SbAs₃ in No. 160 / r²SCAN+rVV10 / resistivity times mean free path along worst axis 75.2 ×10⁻¹⁶ Ω m²
Y₆GeTe₃S₂ in No. 12 / r²SCAN+rVV10 / calculated band gap 0.00 eV
Na₂CuBr₄ in No. 12 / r²SCAN+U+rVV10 / quadrupole coupling size (Cu) 60.1 MHz / highest NQR line (Cu) 30.0 MHz
Co₂ZnGa in No. 123 / r2SCAN / resistivity times mean free path along worst axis 13.0 ×10⁻¹⁶ Ω m²
In₄Ni₄BiSb₃ in No. 215 / revTPSS (remark: doubtful: it includes the strain energy of another functional's geometry) / formation energy -0.12 eV per atom
Ta₂VC₂ in No. 166 / r2SCAN / reflectance (450 nm) 52 % / reflectance (550 nm) 52 % / reflectance (633 nm) 49 % / reflectance (650 nm) 49 %
ZrWMo₂Si₈ in No. 123 / PET-OMat-S (machine-learned potential) (remark: without LO-TO splitting) / highest zone-center phonon frequency 422 cm⁻¹
SrEuMnSe₃ in No. 63 / r²SCAN+rVV10 / volume 27.1 Å³ per atom
PtAsS in No. 29 / r2SCAN / absorption of a small sphere in water (400 to 700 nm) 11 μm²/μm³ / absorption of a small sphere in water (700 to 1350 nm) 9.2 μm²/μm³
BaCO₃ in No. 160, p-type conduction / HSE06 + SOC / Seebeck coefficient at 600 K (doping 1e+18 per cm³) 738 μV/K / Seebeck coefficient at 600 K (doping 1e+19 per cm³) 540 μV/K / Seebeck coefficient at 600 K (doping 1e+20 per cm³) 344 μV/K / Seebeck coefficient at 600 K (doping 1e+21 per cm³) 162 μV/K
Hf6CN in P-31c / r2SCAN / permittivity at 633 nm (ε1) 5.1 / permittivity at 633 nm (ε2) 18
CdV₄O₉ in No. 85 / r²SCAN+U / shear modulus 44 GPa / Young's modulus 110 GPa